crystal & space group & functional & result \\
\hline
chalcopyrite CuInSe$_2$ & I$\bar{4}$2d & GAM & unit cell volume (Z = 4) 434.2 Å³; volume per atom 27.14 Å³ \\
Mn$_3$WO$_6$ & R$\bar{3}$ & r2SCAN+U & unit cell volume (hexagonal axes) 717.0 Å³; number of atoms in the cell 60 \\